Computed values

- Ir2P in Fm-3m: PBE unit-cell volume (12 atoms) 174.7 Å³
- Y3InSb4O16 in P2: HSE06 unit-cell volume 311.8 Å³, number of formula units Z 1
- Ca2SSe in P4/mmm: r2SCAN unit-cell volume 98.97 Å³, number of formula units Z 1
- NaAgF2 in P63/mmc: PBEsol unit-cell volume 105.2 Å³, number of atoms in the cell 8
- TiCo2Pd in P4mm: PBE unit-cell volume 53.33 Å³, number of formula units Z 1
- Li2(OH)2·H2O in Ama2: r2SCAN+rVV10 unit-cell volume 256.3 Å³, number of atoms in the cell 36
- antiperovskite Mn3GaC: LDA unit-cell volume (Z = 1) 51.82 Å³
- Cd4SeS3 in Pmn21: r2SCAN+rVV10 unit-cell volume 413.4 Å³, number of formula units Z 2, volume per atom 25.84 Å³
- hexagonal Pd2Ge in P-62m: r2SCAN+rVV10 unit-cell volume (Z = 3) 133.7 Å³
- Hf3TiO8 in Pm-3m: BEEF-vdW unit-cell volume 127.5 Å³, number of formula units Z 1
- AlNbO4 in Cmc21: PBE unit-cell volume (24 atoms) 295.4 Å³
- Ca2HfTaSb4 in P2/m: PBEsol unit-cell volume (8 atoms) 208.1 Å³, volume per atom 26.01 Å³